Computed values

Task: estimate the r2SCAN meta-GGA result for Pd2RhMn3As3 in No. 38.
Answer: cell volume (Z = 2) 283.7 Å³

Task: estimate the r2SCAN meta-GGA result for ZnCdMg2S4 in No. 8.
Answer: cell volume 360.6 Å³, number of atoms in the cell 16 and volume per atom 22.54 Å³

Task: estimate the r2SCANh result for Nb6SrO16 in No. 8.
Answer: cell volume 594.8 Å³ and number of formula units Z 2

Q: What does r2SCAN+rVV10 give for Sr3AsN in No. 11?
A: The cell volume (Z = 2) is 311.5 Å³.

Q: What does r2SCAN+U give for CoBaTeO6 in No. 149?
A: The cell volume is 129.6 Å³ and the number of atoms in the cell is 9.

Q: What does r2SCAN+D3(BJ)-ATM give for Au9Nb2Ti in No. 164?
A: The cell volume is 212.8 Å³, the number of atoms in the cell is 12 and the volume per atom is 17.73 Å³.

Task: estimate the PBE+D3 result for GeO2 in No. 137.
Answer: cell volume (6 atoms) 71.59 Å³ and volume per atom 11.93 Å³

Q: What does vdW-DF3-opt1 give for La2Ir2Al2Ga in C2/m?
A: The cell volume (Z = 2) is 286.7 Å³.

Task: estimate the PET-OMat-S (machine-learned potential) result for VZrC in No. 11.
Answer: cell volume 86.59 Å³, number of formula units Z 2 and volume per atom 14.43 Å³

Task: estimate the HSE06 hybrid DFT result for AlAg5 in No. 65.
Answer: cell volume 206.6 Å³ and number of atoms in the cell 12

Task: estimate the PBE+U result for W2CrCsO8 in No. 49.
Answer: cell volume 379.7 Å³ and number of atoms in the cell 24

Q: What does r2SCAN meta-GGA give for AgRhO3 in R-3?
A: The cell volume (hexagonal axes, 30 atoms) is 366.3 Å³.

Task: estimate the r2SCAN meta-GGA result for Pd4Ca2SiGeAs2 in No. 38.
Answer: cell volume 367.7 Å³ and number of atoms in the cell 20

Q: What does DFT (PBEsol) give for Cu2Rh4ZrHf5 in No. 139?
A: The cell volume is 402.6 Å³ and the number of formula units Z is 2.

Task: estimate the SevenNet-l3i5+D3(BJ) (machine-learned potential) result for Se2F in No. 12.
Answer: cell volume 225.5 Å³, number of formula units Z 4 and volume per atom 18.79 Å³

Q: What does r2SCAN meta-GGA give for alpha-Pt2Si?
A: The cell volume (Z = 2) is 92.69 Å³.

Task: estimate the r2SCAN+rVV10 result for Sn4GeSeTe4 in No. 160.
Answer: cell volume (hexagonal axes) 901.7 Å³, number of formula units Z 3 and volume per atom 30.06 Å³

Q: What does MACE-MPA-0 (machine-learned potential) give for TiMo7 in C2/m?
A: The cell volume (16 atoms) is 252.2 Å³ and the volume per atom is 15.77 Å³.

Task: estimate the DFT (PBEsol) result for Pb8S2TeSe5 in No. 139.
Answer: cell volume 910.8 Å³ and number of formula units Z 2

Q: What does MACE-MPA-0 (machine-learned potential) give for cubic perovskite NbBaO3 in No. 221?
A: The cell volume (Z = 1) is 71.52 Å³ and the volume per atom is 14.30 Å³.

Task: estimate the r2SCAN meta-GGA result for V3C in No. 59.
Answer: cell volume 92.14 Å³ and number of atoms in the cell 8

Task: estimate the r2SCAN+U result for VNa3Cl6 in No. 14.
Answer: cell volume (20 atoms) 451.0 Å³

Task: estimate the DFT-LDA result for 2H-TaS2.
Answer: cell volume 106.2 Å³, number of formula units Z 2 and volume per atom 17.71 Å³

Q: What does r2SCAN+rVV10 give for Ac2YCsSb2Te2 in No. 166?
A: The cell volume (hexagonal axes) is 943.9 Å³, the number of formula units Z is 3 and the volume per atom is 39.33 Å³.

Q: What does DFT-LDA give for Pb3Sn2Si3 in No. 6?
A: The cell volume is 230.9 Å³, the number of formula units Z is 1 and the volume per atom is 28.87 Å³.

Q: What does DFT (PBE) give for AuIn4Sb5 in No. 8?
A: The cell volume is 702.5 Å³ and the number of atoms in the cell is 20.

Task: estimate the r2SCAN meta-GGA result for Gd2O2ClF in No. 38.
Answer: cell volume 190.9 Å³, number of formula units Z 2 and volume per atom 15.91 Å³

Q: What does r2SCAN+D3(BJ) give for C2INO in No. 2?
A: The cell volume (Z = 2) is 212.0 Å³ and the volume per atom is 21.20 Å³.

Q: What does revTPSS give for TaHfCSi in No. 160?
A: The cell volume (hexagonal axes, Z = 3) is 173.9 Å³.

Task: estimate the PET-OMat-S (machine-learned potential) result for Pd5Pt2Cr3 in No. 123.
Answer: cell volume 142.1 Å³ and number of formula units Z 1

Q: What does DFT (PBE) give for HfB2 in No. 65?
A: The cell volume (6 atoms) is 59.66 Å³.

Task: estimate the DFT (PBEsol) result for PdF4 in No. 109.
Answer: cell volume 252.3 Å³ and number of formula units Z 4